Simulation summary

| Formula | Symmetry | Functional | r2SCAN gap with SOC [eV] |
|---|---|---|---|
| triclinic C15H12MoN2O6 | P-1 | r²SCAN with spin–orbit coupling | 1.29 |
| Rb2PbCl6 | Fm-3m | r²SCAN with spin–orbit coupling | 1.48 |
| monoclinic Ca2CeHfN4 | P2/m | r²SCAN with spin–orbit coupling | 1.10 |
| monoclinic C8H22I4N2Pb | P21/c | r²SCAN with spin–orbit coupling | 1.78 |
| tetragonal Cs3AgF6 | I4/mmm | r²SCAN with spin–orbit coupling | 0.61 |
| triclinic C30H28Cl2N4O2Pt | P-1 | r²SCAN with spin–orbit coupling | 2.37 |
| orthorhombic BeInF3 | Pnma | r²SCAN with spin–orbit coupling | 2.60 |
| rhombohedral PaHSe2 | R3m | r²SCAN with spin–orbit coupling | 1.24 |
| antiferroelectric KCN | - | r²SCAN with spin–orbit coupling | 5.68 |
| monoclinic Y2Ti2O7 | C2/m | r²SCAN with spin–orbit coupling | 4.39 |
| trigonal Mg2SBr2 | P-3m1 | r²SCAN with spin–orbit coupling | 4.48 |
| cubic K2LiScBr6 | Fm-3m | r²SCAN with spin–orbit coupling | 3.27 |